DFT results

- Pb$_{4}$MgSe$_{4}$Te [R3m, No. 160]: GGA-PBEsol unit cell volume (hexagonal axes, Z = 3) 834.5 Å³
- HfNbO4 [I41md]: GGA-PBE unit cell volume (24 atoms) 298.5 Å³
- CaNbO$_{4}$ [Imma, No. 74]: HSE unit cell volume (Z = 8) 597.1 Å³
- ullmannite-type IrSbSe [P213]: N12 unit cell volume (12 atoms) 233.8 Å³
- LaCuSnS$_{3}$ [Cmcm, No. 63]: r²SCAN unit cell volume 557.5 Å³, number of formula units Z 4
- MgZnGe4O10 [Amm2]: r²SCAN unit cell volume 339.8 Å³, number of atoms in the cell 32
- YMg$_{3}$Pd [P2$_{1}$/m, No. 11]: r²SCAN unit cell volume 223.2 Å³, number of formula units Z 2, volume per atom 22.32 Å³
- NaLiSnF$_{6}$ [P$\bar{3}$1c, No. 163]: r²SCAN unit cell volume (18 atoms) 231.8 Å³